{"formula": "trigonal Br3 Mg2 Mn1 P1", "sg": "#156", "xc": "r²SCAN", "unit cell volume [Å³]": 342.6, "number of formula units Z": 2}
{"formula": "trigonal Ba2 C3 Sc6 Te6", "sg": "#162", "xc": "r²SCAN", "cell volume [Å³]": 412.8, "number of formula units Z": 1}
{"formula": "TiNbGe", "sg": "P4/nmm", "xc": "r²SCAN", "unit-cell volume [Å³]": 98.34, "number of formula units Z": 2, "volume per atom [Å³]": 16.39}
{"formula": "orthorhombic Ge5 Ta3", "sg": "#47", "xc": "PET-OMat-S (machine-learned potential)", "cell volume [Å³]": 136.8, "number of atoms in the cell": 8}
{"formula": "orthorhombic Cu1 Ge1 Ir1 S4", "sg": "#74", "xc": "PET-OMat-S (machine-learned potential)", "volume of the conventional unit cell (28 atoms) [Å³]": 499.9, "volume per atom [Å³]": 17.85}
{"formula": "Ga2LuAlO6", "sg": "R3", "xc": "GGA-PBE", "unit-cell volume (hexagonal axes) [Å³]": 316.3, "number of atoms in the cell": 30, "volume per atom [Å³]": 10.54}
{"formula": "GdFeO3-type lanthanum titanium trioxide", "xc": "r²SCAN", "conventional cell volume [Å³]": 248.8, "number of formula units Z": 4}
{"formula": "orthorhombic potassium oxide", "sg": "#62", "xc": "GGA-PBEsol", "volume of the unit cell [Å³]": 237.4, "number of atoms in the cell": 12, "volume per atom [Å³]": 19.78}